Calculated properties

With DFT (r2SCAN), we obtain for Ca<sub>2</sub>As<sub>3</sub> (P2/c) a hull distance of 7 meV per atom, an atomization energy per atom of 3.59 eV per atom and a density of 4.21 g/cm^3. Calculations on tetragonal TeO<sub>2</sub>(100) contacted by TiSi<sub>2</sub>(010) [Cmcm] with r2SCAN+rVV10 with HSE06 band edges (remark: this method failed a lab check: a barrier's change between two metals on one substrate) yield an n-type Schottky barrier of 1.46 eV and a p-type Schottky barrier of 2.67 eV. Calculations on Ga<sub>2</sub>Te<sub>5</sub> (Cmc2<sub>1</sub>) with r2SCAN+rVV10 yield a hole effective mass along a of 0.24 m₀, a m<sub>h</sub>* (∥ c) of 0.59 m₀ and a b-axis hole mass m<sub>h</sub>,b of 3.5 m₀. Calculations on Au<sub>2</sub>PdIn (I4/mmm) with DFT (r2SCAN) yield a formation enthalpy of -0.30 eV per atom. Calculations on the corundum-type Ti<sub>2</sub>O<sub>3</sub> (01-12) surface (R-3c) (O-terminated, with Ti beneath) with DFT (r2SCAN) yield a work function of 2.93 eV. As measured, Ti2O3 (R-3c) has a work function of 3.9 eV (single crystal, (10-12) face, UHV cleaved). Calculations on the SrGa<sub>2</sub>As<sub>2</sub> (001) surface (P2/m) (Ga-terminated, with As beneath, from the bulk band edges) with DFT (r2SCAN) yield a surface ionization potential (IP) of 3.83 eV. With PET-MAD-S 1.6 (machine-learned potential), we obtain for Cu<sub>2</sub>InAlSe<sub>2</sub>S<sub>2</sub> (P1) an atomic volume of 21.3 A^3/atom. Calculations on Sc<sub>2</sub>GeTe (P3m1) with OFR2 yield an atomic volume of 23.1 A^3/atom. With DFT (r2SCAN), we obtain for CaGeS<sub>2</sub> (Pmc2<sub>1</sub>) an electron m* (∥ b) of 0.20 m₀, a m<sub>e</sub>* along a of 0.34 m₀ and an electron effective mass m<sub>e</sub>* along the c direction of 0.49 m₀. Calculations on LiGdPtGe<sub>2</sub> (I-4m2) with r2SCAN+SOC yield a theoretical VBM–CBM gap of 0.00 eV. Calculations on MnCo<sub>3</sub>Ge<sub>2</sub> (P-3m1) with DFT (r2SCAN) yield a formation enthalpy of -0.17 eV per atom. With DFT (r2SCAN), we obtain for CaScHf<sub>2</sub>N<sub>4</sub> (Imma) an unsigned quadrupole coupling constant (QCC) of Sc of 4.25 MHz and a highest NQR transition frequency for Sc of 0.895 MHz.